compound & space group & system & measured & theory & remark & result \\
\hline
Pt3CTe & No. 4 & - & - & r2SCAN+rVV10 & - & density 13.77 g/cm³; energy above competing phases 98 meV/atom; cohesive energy 5.77 eV/atom; states at Fermi level 0.44 per eV per atom \\
Sr2Pt2O7 & No. 227 & - & - & r²SCAN & - & energy of formation -1.51 eV per atom \\
La3Cu4P4F2 & No. 139 & - & - & r²SCAN & - & shear modulus 51.5 GPa; Young's modulus 133 GPa; Poisson ratio 0.29; density 6.36 g/cm³; hydrostatic bulk modulus 107 GPa; universal anisotropy index 0.32 \\
Ti2WIn & P4/mmm & neutral Ti vacancy, 32-atom cell, from the pure elements & - & HSE06 & doubtful: it includes the strain energy of another functional's geometry & defect formation energy 3.37 eV \\
Zr2NiRuBi2 & No. 122 & - & - & r²SCAN & - & rms displacement along one axis at 0 K (Zr) 0.035 Å; rms displacement along one axis at 0 K (Ni) 0.042 Å; rms displacement along one axis at 0 K (Ru) 0.033 Å; rms displacement along one axis at 0 K (Bi) 0.029 Å \\
iridium monoboride (IrB) & No. 187 & Zn_i defect & - & r²SCAN & - & voltage for one added Zn atom -1.08 V; volume that one added Zn atom takes up 29.5 Å³; change of the cell's net moment with one Zn atom added 0.00 μB \\
indium oxide (In2O3) & No. 60 & Li_i defect, in the growth that favours it most & - & r2SCAN with HSE06 band edges & - & formation energy with Fermi level in mid gap 0.01 eV \\
Sr2Ir3PdGe4 & No. 115 & - & - & r²SCAN & - & states at the Fermi level per eV per atom of its element (Sr 4d) 0.49; states at the Fermi level per eV per atom of its element (Ir 5d) 0.73; states at the Fermi level per eV per atom of its element (Pd 4d) 0.43; states at the Fermi level per eV per atom of its element (Ge 4s) 0.054; states at the Fermi level per eV per atom of its element (Ge 4p) 0.49 \\
low-temperature monoclinic BaBiO3 & P21/c & Cl on O's site, site 4e at 0.31 0.01 0.24, in the growth that favours it most & - & r2SCAN with HSE06 band edges & further charges may be stable & formation energy with Fermi level at valence band top (charge +1) 2.27 eV \\
ordered AgIn0.5Al0.5Te2 & No. 82 & Va_Te defect & - & the study of a defect in DD-RSH-CAM (with r2SCAN+rVV10's lattice and size correction) & - & defect's acceptor level by DD-RSH-CAM, above the valence-band top 1.26 eV; distance of the anion vacancy's deepest level from a band edge, by DD-RSH-CAM 0.65 eV; defect's donor level by DD-RSH-CAM, below the conduction-band bottom 1.41 eV \\
Sr2PtHfO6 & No. 225 & - & - & r²SCAN & - & mean electron mass 0.51 electron masses \\
HfWZn4 & No. 216 & - & - & r²SCAN & metallic, and in good metals electrons carry most of the heat & bulk over shear modulus 1.61; longitudinal sound speed 4.99 km/s; transverse sound speed 2.91 km/s; mean sound speed 3.23 km/s; Debye temperature 392 K; minimum lattice thermal conductivity 1.0 W/(m K) \\
Tl3Mn2Cl7 & No. 139 & - & - & r2SCAN+U+rVV10 & - & calculated band gap 3.96 eV \\
CoO & R-3m & at 600 K & - & r2SCAN+U & - & lattice thermal conductivity (a) 8.0 W/(m K); lattice thermal conductivity (b) 8.0 W/(m K); lattice thermal conductivity (c) 11 W/(m K) \\
CaAuScSe3 & No. 11 & - & - & r2SCAN + SOC & The undoped crystal's own electrons and holes change the coefficient by 10 μV/K or more up to 10¹⁹ per cm³ at 300 K, up to 10²⁰ at 600 K and up to 10²⁰ at 900 K, and the second set's often at heavier doping and lower temperature too. Those values hang on the gap, and on giving electrons and holes the same relaxation time. r2SCAN usually makes a gap too narrow. HSE06 gives these bands a gap of 0.18 eV & undoped Seebeck coefficient with scattering by density of states (300 K) 50 μV/K; undoped Seebeck coefficient with scattering by density of states (600 K) 19 μV/K; undoped Seebeck coefficient with scattering by density of states (900 K) 0 μV/K \\
CaIrGe3 & No. 107 & - & - & r²SCAN & - & resistivity at 300 K (a) 38 μΩ cm; resistivity at 300 K (c) 24 μΩ cm \\
ScTi3N4 & No. 65 & - & - & r²SCAN & - & shear modulus 194 GPa; Young's modulus 471 GPa \\
Ba4MnRuO8 & No. 65 & - & - & r2SCAN+U & - & mean electron mass 0.60 electron masses \\
tetragonal MgTa2O6 (100)/cubic BaZrO3 (100) heterojunction & - & - & - & r2SCAN+rVV10 with HSE06 band edges & - & valence offset (film less substrate) -0.575 eV; conduction offset (film less substrate) -0.810 eV \\
Ti5VCrBi & No. 160 & - & - & PBEsol & - & volume 16.1 Å³ per atom \\
magnesium telluride (MgTe) & No. 129 & - & MgTe (phase not stated): density = 3.86 g/cm³ & optB86b-vdW & - & density 4.09 g/cm³; energy above competing phases 84 meV/atom \\
(101)-oriented Ba2ZnF6 surface & No. 139 & outermost layer half a layer of F, subsurface Ba, from the bulk band edges & - & HSE06 & - & surface ionization energy 8.38 eV \\
I41/a SrMoO4(101) on P-3m1 Ag2BaS2(10-11) & - & - & - & r2SCAN+rVV10 with HSE06 band edges & - & valence offset (film less substrate) -2.76 eV; conduction offset (film less substrate) 0.43 eV \\
FeRu2RhAl5 & No. 63 & double counting: fixed, bands: r2scan, kelvin: 600 & - & r2SCAN+DMFT at 600 K with a fixed double counting, paramagnetic & - & paramagnet's gap by DMFT 0.0 eV; mass enhancement by DMFT 1.50; electronic heat capacity coefficient γ by DMFT, per formula unit 13.7 mJ/(mol K²); paramagnet's largest lasting local moment along one axis by DMFT 0.60 μB; largest instantaneous local moment along one axis by DMFT 1.70 μB \\
CsCdBi & No. 129 & - & - & r2SCAN+rVV10 & - & wavelength (dip in reflectance) 430 nm; reflectance (dip in reflectance) 41 % \\
Nb3Ni3C & Fd-3m & - & - & r²SCAN & without LO-TO splitting & top optical phonon 676 cm⁻¹ \\
La3GaO6 & No. 36 & La_Ga defect, in the growth that favours it most & - & r2SCAN with HSE06 band edges & - & formation energy with Fermi level in mid gap 1.45 eV \\
Ti2PdAl8 & No. 123 & - & - & r²SCAN & - & electrons per atom (filled shells, Ti 3d) 3.2; band centre from the Fermi level (filled shells, Ti 3d) -2.09 eV; electrons per atom (filled shells, Pd 4d) 9.3; band centre from the Fermi level (filled shells, Pd 4d) -5.22 eV; electrons per atom (filled shells, Al 3p) 2.2; band centre from the Fermi level (filled shells, Al 3p) -4.17 eV \\
rock salt magnesium oxide & - & P_i migration, q = -1 & - & RPA+ on r2SCAN's orbitals & this method missed its lab check & migration barrier (in all three dimensions) 1.26 eV \\
TaV3Ga2 & No. 12 & - & - & r²SCAN & - & states at the Fermi level 0.51 per eV per atom \\
La2PdPt3Sn2 & No. 156 & - & - & HSE06 & - & calculated band gap 0.00 eV \\
La3Pt4In2Ge2 & No. 164 & - & - & r²SCAN & - & mean Bader charge (La) 1.63 e; mean Bader charge (Pt) -1.34 e; mean Bader charge (In) 0.56 e; mean Bader charge (Ge) -0.34 e \\